When LaOsH6 (space group R-3m) is calculated with HISS, the net magnetic moment is 0.12 μB/atom.

When HfFe4Ni15 intermetallic (space group P4/mmm, No. 123) is calculated with r2SCAN, the net magnetic moment is 1.08 μB/atom.

When Nb3Cu2 intermetallic (space group I4/mmm, No. 139) is calculated with r²SCAN+rVV10, the net magnetic moment is 0.00 μB/atom.

We ran r2SCAN on Ba3Al intermetallic (space group Cmcm, No. 63) and found that its net magnetic moment is 0.00 μB/atom.

When Ga(SeO4)F (space group Pnma) is calculated with HSE06, the net magnetic moment is 0.00 μB/atom.

When ZrV2B6 (space group P6/mmm) is calculated with r2SCAN, the net magnetic moment is 0.00 μB/atom.

We ran PBEsol on the manganese cobalt fluoride MnCoF6 (space group R-3, No. 148) (remark: not the ground state) and found that its net magnetic moment is 0.75 μB/atom.

When CaCu4Au intermetallic (space group Cmmm, No. 65) is calculated with r2SCAN, the net magnetic moment is 0.00 μB/atom.

When the lanthanum tin arsenide La6SnAs4 (space group Cmcm, No. 63) is calculated with r²SCAN+rVV10, the net magnetic moment is 0.08 μB/atom.

When the thallium chromium selenide Tl3CrSe3 (space group P21/m, No. 11) is calculated with r²SCAN+rVV10, the net magnetic moment is 0.00 μB/atom.

We ran r2SCAN on NbFe5 intermetallic (space group F-43m, No. 216) and found that its net magnetic moment is 1.93 μB/atom.

We ran PBEsol on Ni8AuCoSn2 (space group P3m1) and found that its net magnetic moment is 0.20 μB/atom.